HfSn3O8 (Pm)
functional: DFT-PBE
volume of the conventional unit cell (Z = 1): 225.3 Å³

Pd6AuCu2Sn3 (Pmmm)
functional: BEEF-vdW
volume of the conventional unit cell: 201.0 Å³
number of formula units Z: 1

ZnGeTe3 (Pm)
functional: DFT-PBEsol
volume of the conventional unit cell: 550.5 Å³
number of formula units Z: 4
volume per atom: 27.52 Å³

CSi7 (R3m)
functional: DFT-r2SCAN
volume of the conventional unit cell (hexagonal axes): 424.5 Å³
number of atoms in the cell: 24
volume per atom: 17.69 Å³

SrSiAs2 (I-42d)
functional: r2SCAN-L
volume of the conventional unit cell: 407.2 Å³
number of formula units Z: 4

Cs3RbOCl2 (Immm)
functional: DFT (LDA)
volume of the conventional unit cell: 484.5 Å³
number of formula units Z: 2
volume per atom: 34.61 Å³

SrGaB2S5O (P1)
functional: DFT-r2SCAN
volume of the conventional unit cell (Z = 1): 191.1 Å³

NbIrGe (Pnma)
functional: PET-OMat-S (machine-learned potential)
volume of the conventional unit cell (12 atoms): 191.0 Å³
volume per atom: 15.91 Å³

ε-iron monosilicide (P2_13)
functional: PET-OMat-S+D3(BJ) (machine-learned potential)
volume of the conventional unit cell (8 atoms): 85.20 Å³

Sr2ZrPbO6 (R3)
functional: SevenNet-0 (machine-learned potential)
volume of the conventional unit cell (hexagonal axes): 448.3 Å³
number of formula units Z: 3

Zr2Fe3Ni (R-3m)
functional: r2SCAN+rVV10
remark: not the ground state
volume of the conventional unit cell (hexagonal axes, Z = 3): 261.0 Å³

Hg3S2Te (P6_3mc)
functional: DFT-PBEsol
volume of the conventional unit cell (12 atoms): 341.0 Å³

BiMg2O2(PO4) (Cmcm)
functional: DFT-r2SCAN
volume of the conventional unit cell (Z = 4): 492.4 Å³

HfFePb2O6 (Fm-3m)
functional: DFT-PBEsol
remark: doubtful
volume of the conventional unit cell (40 atoms): 483.8 Å³

ZnWN2 (P6_3/mmc)
functional: DFT-r2SCAN
volume of the conventional unit cell: 79.44 Å³
number of formula units Z: 2

EuAlO2F (P4/mmm)
functional: DFT-r2SCAN
volume of the conventional unit cell (5 atoms): 54.70 Å³

GaAl2P3 (P3m1)
functional: GFN1-xTB (tight binding)
volume of the conventional unit cell (Z = 1): 130.6 Å³
volume per atom: 21.76 Å³

YCuSnSe3 (P2_1/m)
functional: DFT-r2SCAN
volume of the conventional unit cell: 295.7 Å³
number of atoms in the cell: 12

Th3Ge2 (P4/mbm)
functional: DFT-r2SCAN
volume of the conventional unit cell (Z = 2): 266.3 Å³
volume per atom: 26.63 Å³

KBa2O(AsO4) (I4/mcm)
functional: DFT-HSE06
volume of the conventional unit cell (36 atoms): 638.3 Å³

HP-bismuth oxide
functional: DFT-r2SCAN
volume of the conventional unit cell: 321.0 Å³
number of formula units Z: 4
volume per atom: 16.05 Å³

Al2B3As3Sb2 (Imm2)
functional: r2SCAN+D3(BJ)
volume of the conventional unit cell: 378.3 Å³
number of formula units Z: 2

Nb4Ir4Ga2BiSb (I-4)
functional: HSEsol
volume of the conventional unit cell (24 atoms): 447.3 Å³

Ruddlesden-Popper Sr3Fe2O6
functional: DFT-r2SCAN
remark: not the ground state
volume of the conventional unit cell: 302.5 Å³
number of formula units Z: 2